{"compound": "Pd3C", "space_group": "#167", "method": "PET-OMat-S (machine-learned potential)", "unit cell volume (hexagonal axes, Z = 6) [Å³]": 322.0, "volume per atom [Å³]": 13.42}
{"compound": "Pb4HgSnSe6", "space_group": "#164", "method": "SevenNet-l3i5 (machine-learned potential)", "unit-cell volume (12 atoms) [Å³]": 344.8}
{"compound": "β′-AgZn", "method": "MACE-MPA-0 (machine-learned potential)", "cell volume V (Z = 1) [Å³]": 32.18, "volume per atom [Å³]": 16.09}
{"compound": "In3AlO6", "space_group": "#148", "method": "DFT (PBEsol)", "cell volume V (hexagonal axes) [Å³]": 711.6, "number of formula units Z": 6}
{"compound": "CdZnTe2", "space_group": "#156", "method": "DFT (PBEsol)", "unit-cell volume (4 atoms) [Å³]": 124.0}
{"compound": "TiIrGe", "space_group": "#62", "method": "r2SCAN meta-GGA", "volume of the unit cell (Z = 4) [Å³]": 182.8, "volume per atom [Å³]": 15.23}
{"compound": "In6AlBN8", "space_group": "#111", "method": "DFT (PBEsol)", "volume of the unit cell (16 atoms) [Å³]": 211.5}
{"compound": "Fe2AgGa3", "space_group": "#123", "method": "DFT (PBEsol)", "unit cell volume (Z = 1) [Å³]": 78.74}
{"compound": "NdSmO3", "space_group": "#8", "method": "r2SCAN meta-GGA", "unit cell volume (30 atoms) [Å³]": 462.3}
{"compound": "Pb2SnSSe2", "space_group": "Imm2", "method": "PET-OMAD-S (machine-learned potential)", "cell volume [Å³]": 321.3, "number of atoms in the cell": 12, "volume per atom [Å³]": 26.78}
{"compound": "Mg2ZnCd3SSe5", "space_group": "#156", "method": "DFT (PBE)", "unit cell volume (Z = 1) [Å³]": 325.9}
{"compound": "wurtzite gallium monoarsenide", "space_group": "#186", "method": "PW91", "volume of the conventional unit cell (4 atoms) [Å³]": 94.86}
{"compound": "In2Sn2BiSb", "space_group": "#115", "method": "DFT-LDA", "cell volume (6 atoms) [Å³]": 187.0}
{"compound": "Y3Pt2Ga", "space_group": "P4/mmm", "method": "PET-OMat-S (machine-learned potential)", "volume of the conventional unit cell (Z = 1) [Å³]": 131.7, "volume per atom [Å³]": 21.96}
{"compound": "PtPdTe3S", "space_group": "#156", "method": "BEEF-vdW", "cell volume V (6 atoms) [Å³]": 145.1}
{"compound": "KPt4Cu", "space_group": "P-6m2", "method": "r2SCAN meta-GGA", "conventional cell volume [Å³]": 108.0, "number of formula units Z": 1, "volume per atom [Å³]": 18.00}
{"compound": "CdHgTe2", "space_group": "#156", "method": "DFT-LDA", "volume of the unit cell [Å³]": 133.6, "number of formula units Z": 1, "volume per atom [Å³]": 33.39}
{"compound": "Ba2LaNbO6", "space_group": "#12", "method": "HSE06 hybrid DFT", "unit-cell volume (20 atoms) [Å³]": 320.3}
{"compound": "Zr2Ru3PdSi3", "space_group": "#38", "method": "r2SCAN+D3(BJ)", "unit cell volume [Å³]": 269.4, "number of formula units Z": 2}
{"compound": "MoPd", "space_group": "Pmma", "method": "EAM (force field)", "unit-cell volume [Å³]": 65.58, "number of atoms in the cell": 4}
{"compound": "K2MgCoH6", "space_group": "#164", "method": "HSE06 hybrid DFT", "cell volume (Z = 1) [Å³]": 142.6, "volume per atom [Å³]": 14.26}
{"compound": "RbTlAu2I4", "space_group": "I222", "method": "r2SCAN meta-GGA", "volume of the unit cell (16 atoms) [Å³]": 653.0}
{"compound": "Cu2ZrP2", "space_group": "#164", "method": "DFT (PBEsol)", "unit cell volume [Å³]": 75.23, "number of atoms in the cell": 5, "volume per atom [Å³]": 15.05}
{"compound": "MoGeSi", "space_group": "Pnma", "method": "r2SCAN meta-GGA", "unit cell volume [Å³]": 170.3, "number of formula units Z": 4, "volume per atom [Å³]": 14.19}